orthorhombic CaLa₆In₅ (space group No. 71) was studied in r2SCAN meta-GGA, where its density of states at the Fermi energy equals 0.77 per eV per atom. Within r2SCAN meta-GGA, rhombohedral Sc₄Rh₂PdZn (space group No. 166) is found to have an electric field gradient (EFG) V_zz at rhodium nuclei of -0.61 ×10²¹ V/m², a (V_xx − V_yy)/V_zz at the Rh site of 0.00, an electric field gradient (EFG) V_zz at palladium nuclei of -0.20 ×10²¹ V/m², a (V_xx − V_yy)/V_zz at the Pd site of 0.00, a Pd quadrupolar coupling magnitude of 3.16 MHz and a highest Pd NQR frequency of 0.948 MHz.